tetragonal SrNiSi3 (I4mm); DFT (r2SCAN); vibrational entropy (50 K) 7.0 J/(mol K); vibrational entropy (100 K) 33.5 J/(mol K); vibrational entropy (200 K) 90.5 J/(mol K); vibrational entropy (298 K) 133.0 J/(mol K); vibrational entropy (600 K) 215.5 J/(mol K); vibrational entropy (1000 K) 278.5 J/(mol K)
hexagonal RuI3 (P63/mcm); PBEsol+DMFT; electronic heat capacity coefficient γ 14.544 mJ/(mol K²)
Zr3Ir4Ge2Si2 (Immm); DFT (r2SCAN); energy above hull 20 meV/atom; cohesive energy 6.68 eV/atom; states at Fermi level 0.54 per eV per atom; unenhanced Sommerfeld coefficient 14.0 mJ/(mol K²); density 11.61 g/cm³; formation energy with spin-orbit coupling -0.968 eV/atom
amorphous (SiO2)0.708(B2O3)0.124(ZnO)0.169; r2SCAN+rVV10 (remark: a learned potential made the glass); vibrational entropy at 300 K 1.82 k_B per atom; zero-point energy 105 meV/atom
orthorhombic BaCa5Mg2 (Immm); DFT (r2SCAN); energy above hull 67 meV/atom; cohesive energy 1.97 eV/atom; states at Fermi level 0.97 per eV per atom; unenhanced Sommerfeld coefficient 18.32 mJ/(mol K²); density 1.96 g/cm³
tetragonal Ti5Pd (P4/mmm); DFT (r2SCAN); energy above hull 53 meV/atom; cohesive energy 4.76 eV/atom; states at Fermi level 1.16 per eV per atom; unenhanced Sommerfeld coefficient 16.32 mJ/(mol K²); density 5.72 g/cm³
tetragonal LaPt3P (P4mm); DFT (r2SCAN); energy above hull 15 meV/atom; cohesive energy 6.00 eV/atom; states at Fermi level 0.54 per eV per atom; unenhanced Sommerfeld coefficient 6.40 mJ/(mol K²); density 13.66 g/cm³; formation energy with spin-orbit coupling -1.101 eV/atom
SrAg5Zn7 (Imm2); DFT (r2SCAN); energy above hull 99 meV/atom; cohesive energy 2.10 eV/atom; states at Fermi level 0.39 per eV per atom; unenhanced Sommerfeld coefficient 11.8 mJ/(mol K²); density 7.79 g/cm³
tetragonal MgZrAs (P4/nmm); DFT (r2SCAN); energy above hull 120 meV/atom; cohesive energy 4.19 eV/atom; states at Fermi level 0.47 per eV per atom; unenhanced Sommerfeld coefficient 3.30 mJ/(mol K²); density 5.44 g/cm³
orthorhombic GaInAsSb (Pmm2); DFT (r2SCAN); lowest optical phonon at the zone centre (negative if imaginary) 55.91 cm⁻¹; mean linear thermal expansion coefficient at 300 K 6.399 10⁻⁶/K; mean Grüneisen parameter at 300 K 0.760; heat capacity at constant pressure at 300 K 95.60 J/(mol K); entropy at 298.15 K 153.72 J/(mol K)
orthorhombic YCu2Zn (Pnma); DFT (r2SCAN); energy above hull 22 meV/atom; cohesive energy 3.62 eV/atom; states at Fermi level 0.47 per eV per atom; unenhanced Sommerfeld coefficient 4.44 mJ/(mol K²); density 7.05 g/cm³
BaSrSn2 (Amm2); DFT (r2SCAN); energy above hull 9 meV/atom; cohesive energy 3.40 eV/atom; states at Fermi level 0.30 per eV per atom; unenhanced Sommerfeld coefficient 2.80 mJ/(mol K²); density 5.12 g/cm³; formation energy with spin-orbit coupling -0.814 eV/atom
rhombohedral W2Co3Ni3 (10-10) surface (R32), d_slab = 3.9 Å; PBEsol+DMFT; electronic heat capacity coefficient γ 68.416 mJ/(mol K²)
orthorhombic La7Zn3N2 (Cmmm); DFT (r2SCAN); energy above hull 75 meV/atom; cohesive energy 4.10 eV/atom; states at Fermi level 0.65 per eV per atom; unenhanced Sommerfeld coefficient 18.4 mJ/(mol K²); density 6.38 g/cm³
monoclinic HfNbS4 (C2/m); r2SCAN+rVV10; energy above hull 65 meV/atom; cohesive energy 5.75 eV/atom; states at Fermi level 0.39 per eV per atom; unenhanced Sommerfeld coefficient 5.58 mJ/(mol K²); density 5.32 g/cm³; formation energy with spin-orbit coupling -1.450 eV/atom
ScHfNi2Al4 (Amm2); DFT (r2SCAN); energy above hull 1 meV/atom; cohesive energy 4.92 eV/atom; states at Fermi level 0.24 per eV per atom; unenhanced Sommerfeld coefficient 4.48 mJ/(mol K²); density 6.01 g/cm³; formation energy with spin-orbit coupling -0.666 eV/atom
monoclinic K3NpO4(OH)2·2H2O (P21/c); DFT (r2SCAN); vibrational entropy (50 K) 38 J/(mol K); vibrational entropy (100 K) 113 J/(mol K); vibrational entropy (200 K) 250 J/(mol K); vibrational entropy (298 K) 353 J/(mol K); vibrational entropy (600 K) 578 J/(mol K); vibrational entropy (1000 K) 767 J/(mol K)
monoclinic FeCo (Cm); DFT (r2SCAN); energy above hull 69 meV/atom; cohesive energy 4.85 eV/atom; states at Fermi level 0.53 per eV per atom; unenhanced Sommerfeld coefficient 2.50 mJ/(mol K²); density 8.37 g/cm³ [expt.: FeCo (phase not stated): density = 8031 kg/m³]
delafossite AgInO2; DFT (r2SCAN); vibrational entropy (50 K) 14.4 J/(mol K); vibrational entropy (100 K) 36.8 J/(mol K); vibrational entropy (200 K) 74.8 J/(mol K); vibrational entropy (298 K) 105.2 J/(mol K); vibrational entropy (600 K) 167.6 J/(mol K); vibrational entropy (1000 K) 216.8 J/(mol K)
tetragonal La2Ir4ZnAs3 (P-4m2); DFT (r2SCAN); energy above hull 29 meV/atom; cohesive energy 5.48 eV/atom; states at Fermi level 0.41 per eV per atom; unenhanced Sommerfeld coefficient 9.5 mJ/(mol K²); density 12.02 g/cm³; formation energy with spin-orbit coupling -0.822 eV/atom
MnRh14Pt (P4/mmm); DFT (r2SCAN); energy above hull 31 meV/atom; cohesive energy 5.38 eV/atom; states at Fermi level 1.17 per eV per atom; unenhanced Sommerfeld coefficient 44.3 mJ/(mol K²); density 12.69 g/cm³; formation energy with spin-orbit coupling -0.065 eV/atom
YFe2Ge2 (I4/mmm); DFT (r2SCAN); energy above hull 0.0 meV/atom; cohesive energy 4.72 eV/atom; states at Fermi level 0.32 per eV per atom; unenhanced Sommerfeld coefficient 3.80 mJ/(mol K²); density 6.88 g/cm³ [expt.: Sommerfeld coefficient = 100 mJ/(mol K²) (ThCr2Si2 type, heat capacity)]
orthorhombic YTaIr (Imma); DFT (r2SCAN); energy above hull 95 meV/atom; cohesive energy 7.02 eV/atom; states at Fermi level 0.66 per eV per atom; unenhanced Sommerfeld coefficient 4.68 mJ/(mol K²); density 12.95 g/cm³; formation energy with spin-orbit coupling -0.634 eV/atom
ScRu5Al4 (P4/mmm); DFT (r2SCAN); energy above hull 30 meV/atom; cohesive energy 5.64 eV/atom; states at Fermi level 0.88 per eV per atom; unenhanced Sommerfeld coefficient 20.7 mJ/(mol K²); density 7.88 g/cm³